Computed values

LiCoAs in P4/nmm; GGA-PBEsol; volume of the unit cell (Z = 2): 82.50 Å³; volume per atom: 13.75 Å³
MgCu2GeSe3Te in Cm; rVV10; volume of the unit cell: 404.6 Å³; number of formula units Z: 2
TaW<sub>3</sub>Te<sub>8</sub> in Imm2, #44; rev-vdW-DF2; volume of the unit cell (Z = 2): 617.7 Å³; volume per atom: 25.74 Å³
ZnIn<sub>2</sub> in I4/mcm, #140; LDA; volume of the unit cell: 249.6 Å³; number of formula units Z: 4
ScInAl2O6 in P2/m; r²SCAN; volume of the unit cell (Z = 2): 230.2 Å³
ZnHg<sub>3</sub>Se<sub>2</sub>STe in Pm, #6; GGA-PBEsol; volume of the unit cell: 220.0 Å³; number of atoms in the cell: 8
Ti<sub>2</sub>W<sub>3</sub>C<sub>2</sub>N<sub>3</sub> in P3m1, #156; r²SCAN; volume of the unit cell: 101.8 Å³; number of atoms in the cell: 10
Y2NiIn8 in P4/mmm; r²SCAN; volume of the unit cell: 253.4 Å³; number of atoms in the cell: 11
Pb<sub>2</sub>ZnS<sub>3</sub> in C2/m, #12; GGA-PBEsol; volume of the unit cell: 271.8 Å³; number of atoms in the cell: 12; volume per atom: 22.65 Å³
rhombohedral germanium selenide; PET-OMat-S (machine-learned potential); volume of the unit cell (hexagonal axes): 143.5 Å³; number of atoms in the cell: 6; volume per atom: 23.91 Å³
ZrHfO4 in Pc; GGA-PBEsol; volume of the unit cell (12 atoms): 138.3 Å³; volume per atom: 11.52 Å³
ZnSiN2 in R3m; PET-OMAD-S (machine-learned potential); volume of the unit cell (hexagonal axes): 125.6 Å³; number of atoms in the cell: 12